First-principles data

With r2SCAN, we obtain for Be8 O33 Se8 (P1, #1) a magnetic moment per formula unit of 0.00 μB.
Calculations on cubic perovskite BaCrO3 (Pm-3m, #221) with SCAN (remark: not the ground state) yield a magnetic moment per formula unit of 2.0 μB.
Calculations on HfNi4B (P6/mmm) with r2SCAN yield a magnetic moment per formula unit of 0.00 μB.
With r2SCAN+rVV10, we obtain for As4 Ba4 Si1 (P-43n, #218) a total magnetic moment of 0.00 μB per formula unit.
With r2SCANh, we obtain for Cs1 I1 O3 (P21/m, #11) a net moment per formula unit of 0.00 μB.
Calculations on Fe1 Sn1 Ti1 (F-43m, #216) with PBE yield a magnetic moment per formula unit of 1.52 μB.
Calculations on Ba2 Co1 I1 O3 (P4/nmm, #129) with r2SCAN+U+rVV10 yield a total magnetic moment of 2.00 μB/formula unit.
With PBEsol+SOC, we obtain for InMnVBr6 (P312) (remark: another spin order may be lower) a total spin moment of 7.00 μB per formula unit.